Within HSE06+D3, triclinic As15Te2S16Br15 [P1, triclinic] is found to have a volume of the unit cell of 1173 Å³, a number of formula units Z of 1 and a volume per atom of 24.44 Å³.
14H-SiC [P3m1] was studied in DFT-PBEsol, where its volume of the unit cell (Z = 14) equals 289.2 Å³.
Within optB88-vdW, tetragonal HfNbPd [P4/nmm, tetragonal] is found to have a volume of the unit cell of 110.0 Å³, a number of formula units Z of 2 and a volume per atom of 18.34 Å³.
cubic Ru2CuAl [Fm-3m, cubic] was studied in PET-OMat-S (machine-learned potential), where its volume of the unit cell equals 212.6 Å³ and its number of atoms in the cell equals 16.
FeSi [Pm-3m] was studied in DFT (LDA), where its volume of the unit cell (Z = 1) equals 20.02 Å³ and its volume per atom equals 10.01 Å³.
Within rigid-ion Morse (force field), cubic calcium stannate is found to have a volume of the unit cell of 64.69 Å³ and a number of formula units Z of 1.
hexagonal CaLaGdCu6 [P-6m2, hexagonal] was studied in PET-OMat-S (machine-learned potential), where its volume of the unit cell equals 178.3 Å³, its number of formula units Z equals 1 and its volume per atom equals 19.81 Å³.
Within DFT-PBEsol, orthorhombic Lu2AlGaB8 [Amm2, orthorhombic] is found to have a volume of the unit cell of 234.7 Å³ and a number of formula units Z of 2.
tetragonal CuCo2Al3 [I4/mmm, tetragonal] was studied in DFT (LDA), where its volume of the unit cell (24 atoms) equals 275.1 Å³ and its volume per atom equals 11.46 Å³.
Within PBEsol+D3(BJ), CdO [Fm-3m] is found to have a volume of the unit cell (Z = 4) of 100.7 Å³.
Within DFT-PBEsol, Hf2N2Se [P-3m1] is found to have a volume of the unit cell of 73.73 Å³ and a number of atoms in the cell of 5.
galena (PbS) [Fm-3m] was studied in PET-OMat-S (machine-learned potential), where its volume of the unit cell (8 atoms) equals 216.4 Å³.